{"compound": "InGa3N4", "space_group": "Cm", "method": "GGA-PBE", "conventional cell volume [Å³]": 204.6, "number of formula units Z": 2, "volume per atom [Å³]": 12.78}
{"compound": "HfPd5Zn4", "space_group": "P4/mmm", "method": "r²SCAN", "conventional cell volume [Å³]": 147.0, "number of formula units Z": 1, "volume per atom [Å³]": 14.70}
{"compound": "ordered Mg0.5Hg0.5Te", "space_group": "I-42d", "method": "r²SCANh", "conventional cell volume [Å³]": 552.0, "number of atoms in the cell": 16, "volume per atom [Å³]": 34.50}
{"compound": "godlevskite (Ni9S8)", "method": "r²SCAN", "conventional cell volume (Z = 4) [Å³]": 950.6}
{"compound": "Zr2WS2Se4", "space_group": "P3m1", "method": "r²SCAN+rVV10", "conventional cell volume [Å³]": 206.1, "number of atoms in the cell": 9}
{"compound": "PdLa5Se4", "space_group": "I4/mmm", "method": "r²SCAN", "conventional cell volume (Z = 2) [Å³]": 569.4}
{"compound": "ordered Cd0.5Hg0.5Se", "space_group": "P3m1", "method": "GGA-PBE", "conventional cell volume [Å³]": 120.9, "number of atoms in the cell": 4}
{"compound": "molybdenum (Mo)", "method": "GGA-PBEsol", "conventional cell volume [Å³]": 30.73, "number of atoms in the cell": 2}